Formula	Symmetry	Case	Method	Remark	Result	measured
ScNi4Bi	F-43m, cubic	-	r2SCAN meta-GGA	-	density 9.67 g/cm³	-
SmAlO3	Pnma, orthorhombic	-	HSE06 hybrid DFT	-	static permittivity 18.7	static permittivity = 19
CrB-type ThCo	-	-	PBEsol with spin–orbit coupling	-	electron phonon coupling lambda 0.41; three lowest branches share of lambda 48 %; superconducting temperature 0.23 K; superconducting temperature anisotropic 0.26 K; superconducting temperature by McMillan's formula 0.27 K; superconducting temperature by Allen and Dynes formula 0.28 K	-
MgZn2P2	P-3m1, trigonal	-	HSE06 hybrid DFT	-	density-of-states mass of the holes in HSE06 1.15 mₑ; density-of-states mass of the electrons in HSE06 0.81 mₑ; complexity factor of the holes in HSE06 1.7; hole mass in HSE06, in the lightest direction 0.81 mₑ; hole mass in HSE06, in the heaviest direction 0.82 mₑ; least vertical distance from the holes' band to the next, near its edge, in HSE06 0.00 eV	-
NdScGe	I4/mmm, tetragonal	-	r2SCAN meta-GGA	-	permittivity at 633 nm (ε1) 4.5; permittivity at 633 nm (ε2) 20	-
Ba3BeTe2S3	P63/mcm	-	r²SCAN+rVV10	-	net moment 0.00 μB per atom	-
Cu2HgSnTe2Se2	C2	La on Hg's site, in the growth that favours it most	r²SCAN+rVV10 with HSE06 band edges	-	formation energy with Fermi level at valence band top (charge +1) 1.54 eV; formation energy with Fermi level at valence band top (charge 0) 1.91 eV	-
Ta3Nb4In	P4/mmm, tetragonal	-	r2SCAN meta-GGA	-	permittivity at 633 nm (ε1) -5.0; permittivity at 633 nm (ε2) 22	-
Pnma TiB(001) on R-3m Tl2O(0001)	-	-	r²SCAN+rVV10 with HSE06 band edges	this method failed a lab check: a barrier's change between two metals on one substrate	electron barrier -0.28 eV; hole barrier 1.24 eV	-
IrAg2CuAl4	P3m1, trigonal	under biaxial strain of +1.5% in the (0001) plane	HSE06 hybrid DFT	-	density of states within about 0.2 eV of the Fermi level 0.193 states/eV per atom	-
Hf3O3N2	Cm, monoclinic	-	r2SCAN meta-GGA	-	elastic constant (C44) 105 GPa; elastic constant (C55) 89.1 GPa; elastic constant (C66) 39.9 GPa; elastic constant (C15) 4.6 GPa; elastic constant (C25) -1.6 GPa; elastic constant (C35) -6.6 GPa	-
Bi4InTe7	P-3m1	-	r²SCAN+rVV10	-	volume 34.2 Å³ per atom	-
LiCuO	I4/mmm	(001) surface	r2SCAN meta-GGA	-	surface energy 0.56 J/m²	-
In2Se3-oct on GaSe	-	-	r²SCAN+rVV10	-	binding energy 12.5 meV/Å²; spacing 3.50 Å; interface dipole 0.161 eV	-
Y2RuSnC	P4/mmm, tetragonal	Ru-99 Moessbauer spectrometry	r2SCAN meta-GGA	-	isomer shift against Ru metal (Ru) -0.25 mm/s; quadrupole coupling (Ru) -1.52 mm/s; field gradient Vzz (Ru) -19.6 ×10²¹ V/m²; field gradient's asymmetry (Ru) 0.00	-
YAgZrS4 (011)	Imma, orthorhombic	outermost layer half a layer of Y, subsurface Ag, from the bulk band edges	HSE06 hybrid DFT	-	surface electron affinity 3.12 eV	-
AlInGa2N2As2	Pm	-	DFT (PBEsol)	-	density of states within about 0.4 eV of the Fermi level 0.041 states/eV per atom; shear modulus (Hill average) 48.71 GPa; Young's modulus (Hill average) 126.3 GPa; highest zone-centre vibration of the computed cell 588.3 cm⁻¹; energy of mixing from InGaNAs and AlGaNAs in the Pmc21 structure 24.65 meV/atom; Poisson's ratio (Hill average) 0.297	-
Pd2Sc2O7	Fd-3m, cubic	at 300 kelvin	r2SCAN meta-GGA	-	median free path (heat carriers) 130 nm; median speed (heat carriers) 4.4 km/s; median lifetime (heat carriers) 21 ps	-
C15H16F3NO4	P-1, triclinic	-	r²SCAN+rVV10 shifted to the HSE06 gap	-	onset of direct absorption at 1 per μm 3.49 eV; calculated onset above band gap 0.06 eV; onset of direct absorption at 10 per μm 3.71 eV; direct absorption at 589 nm 0.00 per μm; efficiency of an ideal solar cell 0.5 μm thick by direct absorption 1.3 %	-
PtSO4	P42/m	-	r2SCAN meta-GGA	-	elastic constant (C11) 56.6 GPa; elastic constant (C12) 1.2 GPa; elastic constant (C13) 34.7 GPa; elastic constant (C33) 159 GPa; elastic constant (C44) 15.2 GPa; elastic constant (C66) 9.6 GPa	-
La2CoRh4P3	P-4m2	-	r2SCAN meta-GGA	-	mean Bader basin volume (La) 19.4 Å³; mean Bader basin volume (Co) 12.2 Å³; mean Bader basin volume (Rh) 17.4 Å³; mean Bader basin volume (P) 16.2 Å³	-
BaGaF5	P2_12_12_1, orthorhombic	free carriers (electrons)	r²SCAN with spin–orbit coupling	-	highest power factor over relaxation time (300 K) 3.2 ×10¹⁰ W/(m K² s); highest power factor over relaxation time (600 K) 8.8 ×10¹⁰ W/(m K² s); highest power factor over relaxation time (900 K) 15 ×10¹⁰ W/(m K² s)	-
NaScVCl6	P-31c, trigonal	-	r²SCAN+U	-	hole mass (in the ab plane) 23 m_e; hole mass (along c) 20 m_e	-
BaZnGaF7	P2_1/c, monoclinic	O dopant on a F site (O_F), Wyckoff 4e, x = 0.02, y = 0.52, z = 0.73	HSE06 hybrid DFT	-	transition level above valence band (+1/0) 0.94 eV; transition level below conduction band (+1/0) 6.46 eV; transition level above valence band (0/-1) 3.11 eV; transition level below conduction band (0/-1) 4.30 eV	-
Cs2Rh3S4	Fmmm, orthorhombic	-	r²SCAN+rVV10 shifted to the HSE06 gap	-	refractive index at 589 nm (along a) 3.25; refractive index at 589 nm (along b) 3.24; refractive index at 589 nm (along c) 2.59	-
BiSiTe3	R-3	Br on Te's site	HSE06 hybrid DFT	further charges may be stable	transition level above valence band (+1/-1) 1.09 eV; transition level below conduction band (+1/-1) 0.15 eV	-
ZrGe2O6 (100)	C2/c, monoclinic	outermost layer O, subsurface Ge, O and O, from the bulk band edges	HSE06 hybrid DFT	-	surface ionization energy 9.49 eV	-
ordered Ti2Ga0.5Al2.5	P4/m, tetragonal	-	r2SCAN meta-GGA	-	bulk modulus 120 GPa	-
LaSn	Cmmm, orthorhombic	-	r2SCAN meta-GGA	-	states at the Fermi level per eV per atom of its element (La 5d) 0.60; states at the Fermi level per eV per atom of its element (La 4f) 0.10; states at the Fermi level per eV per atom of its element (Sn 5s) 0.043; states at the Fermi level per eV per atom of its element (Sn 5p) 0.25	-
Sr2CoTiO6	Fm-3m, cubic	-	r²SCAN+U	-	shear modulus 114 GPa; Young's modulus 283 GPa; Poisson ratio 0.24; density 5.59 g/cm³; hydrostatic bulk modulus 185 GPa; universal anisotropy index 0.08	-
SrGaAs	Pnma	-	r²SCAN+rVV10	metallic, and in good metals electrons carry most of the heat	bulk over shear modulus 1.60; longitudinal sound speed 4.15 km/s; transverse sound speed 2.42 km/s; mean sound speed 2.68 km/s; Debye temperature 271 K; minimum lattice thermal conductivity 0.58 W/(m K)	-
LuZn3Hf3F21	Cmc21	-	PBE0	-	calculated least direct gap 9.14 eV; density 4.64 g/cm³; energy above competing phases 10 meV/atom	-